Computed values

PBE predicts that GeSi2C2Sn in Cm has a cell volume of 188.9 Å³ and a number of formula units Z of 2.
r²SCAN predicts that Gd₃Bi₅O₁₂ in I4̄3m has a conventional cell volume of 1359 Å³ and a number of atoms in the cell of 80.
r²SCAN predicts that CaLaCu₄ in Immm has a unit cell volume of 240.6 Å³ and a number of formula units Z of 2.
r²SCAN gives lithium borocarbide (LiBC) in P6₃/mmc a unit cell volume (Z = 2) of 45.54 Å³.